Computed values

1. chalcopyrite CdSiAs2 (I-42d): r²SCAN shifted to the HSE06 gap calculated optical absorption onset relative to E_g 0.26 eV, optical absorption edge at 10 μm⁻¹ (direct transitions only) 2.48 eV, direct-transition absorption coefficient α(589 nm) 3.7 per μm, ideal solar cell efficiency for a 0.5 μm thick absorber with direct absorption only 25.8 %
2. Fe2O8PaV (I-4m2): r²SCAN+U shifted to the HSE06 gap calculated optical absorption onset relative to E_g 0.29 eV, optical absorption edge at 10 μm⁻¹ (direct transitions only) 2.88 eV, direct-transition absorption coefficient α(589 nm) 0.88 per μm, ideal solar cell efficiency for a 0.5 μm thick absorber with direct absorption only 17.6 %
3. CaCu2F11 (I4/mcm): r²SCAN shifted to the HSE06 gap calculated optical absorption onset relative to E_g 0.12 eV, optical absorption edge at 10 μm⁻¹ (direct transitions only) 2.78 eV, direct-transition absorption coefficient α(589 nm) 0.00 per μm, ideal solar cell efficiency for a 0.5 μm thick absorber with direct absorption only 11.0 %
4. Ba2LaInSe4 (P2/m): r²SCAN+rVV10 shifted to the HSE06 gap calculated optical absorption onset relative to E_g 1.31 eV, optical absorption edge at 10 μm⁻¹ (direct transitions only) 2.37 eV, direct-transition absorption coefficient α(589 nm) 4.8 per μm, ideal solar cell efficiency for a 0.5 μm thick absorber with direct absorption only 5.0 %
5. Cs2I6InTi (C2/m): r²SCAN+U+rVV10 shifted to the HSE06 gap calculated optical absorption onset relative to E_g 0.05 eV, optical absorption edge at 10 μm⁻¹ (direct transitions only) 1.92 eV, direct-transition absorption coefficient α(589 nm) 9.1 per μm, ideal solar cell efficiency for a 0.5 μm thick absorber with direct absorption only 26.5 %
6. KPSr (Pnma): r²SCAN+rVV10 shifted to the HSE06 gap calculated optical absorption onset relative to E_g 0.23 eV, optical absorption edge at 10 μm⁻¹ (direct transitions only) 2.59 eV, direct-transition absorption coefficient α(589 nm) 0.00 per μm, ideal solar cell efficiency for a 0.5 μm thick absorber with direct absorption only 16.3 %
7. MnO6ScTl2 (P1): r²SCAN shifted to the HSE06 gap calculated optical absorption onset relative to E_g 0.03 eV, optical absorption edge at 10 μm⁻¹ (direct transitions only) 3.48 eV, direct-transition absorption coefficient α(589 nm) 4.4 per μm, ideal solar cell efficiency for a 0.5 μm thick absorber with direct absorption only 28.8 %
8. C8H5Mn2NO8 (P-1): r²SCAN+rVV10 shifted to the HSE06 gap calculated optical absorption onset relative to E_g 0.00 eV, optical absorption edge at 10 μm⁻¹ (direct transitions only) 4.84 eV, direct-transition absorption coefficient α(589 nm) 0.00 per μm, ideal solar cell efficiency for a 0.5 μm thick absorber with direct absorption only 10.4 %
9. Cr3GaMg2S8 (R-3m): r²SCAN shifted to the HSE06 gap calculated optical absorption onset relative to E_g 0.31 eV, optical absorption edge at 10 μm⁻¹ (direct transitions only) 2.81 eV, direct-transition absorption coefficient α(589 nm) 0.00 per μm, ideal solar cell efficiency for a 0.5 μm thick absorber with direct absorption only 10.6 %
10. Cl8Cu2PdTl (P-1): r²SCAN+rVV10 shifted to the HSE06 gap calculated optical absorption onset relative to E_g 0.02 eV, optical absorption edge at 10 μm⁻¹ (direct transitions only) 0.98 eV, direct-transition absorption coefficient α(589 nm) 23 per μm, ideal solar cell efficiency for a 0.5 μm thick absorber with direct absorption only 28.4 %
11. FrLuPo2 (R-3m): r²SCAN shifted to the HSE06 gap + spin-orbit coupling calculated optical absorption onset relative to E_g 0.38 eV, optical absorption edge at 10 μm⁻¹ (direct transitions only) 1.91 eV, direct-transition absorption coefficient α(589 nm) 24 per μm, ideal solar cell efficiency for a 0.5 μm thick absorber with direct absorption only 19.3 %
12. AuBr6NiRb2 (I4/mmm): r²SCAN+U+rVV10 shifted to the HSE06 gap calculated optical absorption onset relative to E_g 0.53 eV, optical absorption edge at 10 μm⁻¹ (direct transitions only) 1.67 eV, direct-transition absorption coefficient α(589 nm) 24 per μm, ideal solar cell efficiency for a 0.5 μm thick absorber with direct absorption only 20.0 %
13. Br7K2RbSn2 (Imm2): r²SCAN+rVV10 shifted to the HSE06 gap calculated optical absorption onset relative to E_g 0.00 eV, optical absorption edge at 10 μm⁻¹ (direct transitions only) 2.63 eV, direct-transition absorption coefficient α(589 nm) 0.00 per μm, ideal solar cell efficiency for a 0.5 μm thick absorber with direct absorption only 16.2 %
14. CuF6K (R-3m): r²SCAN shifted to the HSE06 gap calculated optical absorption onset relative to E_g 0.21 eV, optical absorption edge at 10 μm⁻¹ (direct transitions only) 2.99 eV, direct-transition absorption coefficient α(589 nm) 0.00 per μm, ideal solar cell efficiency for a 0.5 μm thick absorber with direct absorption only 7.7 %
15. P2Se6TbTl (P21): r²SCAN+rVV10 shifted to the HSE06 gap (remark: 4f levels left out) calculated optical absorption onset relative to E_g 0.35 eV, optical absorption edge at 10 μm⁻¹ (direct transitions only) 2.88 eV, direct-transition absorption coefficient α(589 nm) 0.00 per μm, ideal solar cell efficiency for a 0.5 μm thick absorber with direct absorption only 11.8 %
16. Ca3GaP3 (Pnma): r²SCAN shifted to the HSE06 gap calculated optical absorption onset relative to E_g 0.49 eV, optical absorption edge at 10 μm⁻¹ (direct transitions only) 2.72 eV, direct-transition absorption coefficient α(589 nm) 2.5 per μm, ideal solar cell efficiency for a 0.5 μm thick absorber with direct absorption only 19.4 %
17. Br6CsMnTi (C2): r²SCAN+U+rVV10 shifted to the HSE06 gap calculated optical absorption onset relative to E_g 0.27 eV, optical absorption edge at 10 μm⁻¹ (direct transitions only) 4.04 eV, direct-transition absorption coefficient α(589 nm) 0.00 per μm, ideal solar cell efficiency for a 0.5 μm thick absorber with direct absorption only 3.6 %
18. BiIRa2 (R-3m): r²SCAN shifted to the HSE06 gap + spin-orbit coupling calculated optical absorption onset relative to E_g 0.10 eV, optical absorption edge at 10 μm⁻¹ (direct transitions only) 1.73 eV, direct-transition absorption coefficient α(589 nm) 14 per μm, ideal solar cell efficiency for a 0.5 μm thick absorber with direct absorption only 28.3 %
19. FrKPo2 (P-6m2): r²SCAN+rVV10 shifted to the HSE06 gap calculated optical absorption onset relative to E_g 0.43 eV, optical absorption edge at 10 μm⁻¹ (direct transitions only) 2.81 eV, direct-transition absorption coefficient α(589 nm) 2.1 per μm, ideal solar cell efficiency for a 0.5 μm thick absorber with direct absorption only 12.3 %
20. N8Na4NbPa3 (R-3m): r²SCAN shifted to the HSE06 gap calculated optical absorption onset relative to E_g 0.38 eV, optical absorption edge at 10 μm⁻¹ (direct transitions only) 3.05 eV, direct-transition absorption coefficient α(589 nm) 0.00 per μm, ideal solar cell efficiency for a 0.5 μm thick absorber with direct absorption only 5.0 %
21. As2GdO2PrZn2 (P4mm): r²SCAN shifted to the HSE06 gap (remark: 4f levels left out) calculated optical absorption onset relative to E_g 0.96 eV, optical absorption edge at 10 μm⁻¹ (direct transitions only) 3.04 eV, direct-transition absorption coefficient α(589 nm) 0.27 per μm, ideal solar cell efficiency for a 0.5 μm thick absorber with direct absorption only 10.3 %
22. CaCd3O4 (Cmmm): r²SCAN shifted to the HSE06 gap calculated optical absorption onset relative to E_g 1.03 eV, optical absorption edge at 10 μm⁻¹ (direct transitions only) 3.44 eV, direct-transition absorption coefficient α(589 nm) 0.0054 per μm, ideal solar cell efficiency for a 0.5 μm thick absorber with direct absorption only 5.7 %
23. In2GeSe (I-42d): r²SCAN+rVV10 shifted to the HSE06 gap calculated optical absorption onset relative to E_g 0.07 eV, optical absorption edge at 10 μm⁻¹ (direct transitions only) 1.81 eV, direct-transition absorption coefficient α(589 nm) 22 per μm, ideal solar cell efficiency for a 0.5 μm thick absorber with direct absorption only 13.5 %
24. C24H18CuN2O8 (P-1): r²SCAN+rVV10 shifted to the HSE06 gap calculated optical absorption onset relative to E_g 0.17 eV, optical absorption edge at 10 μm⁻¹ (direct transitions only) 3.98 eV, direct-transition absorption coefficient α(589 nm) 0.00 per μm, ideal solar cell efficiency for a 0.5 μm thick absorber with direct absorption only 8.1 %